Within r2SCAN, LaSc₄Au₅ in P4/mmm, #123 is found to have a volume of 21 Å³ per atom.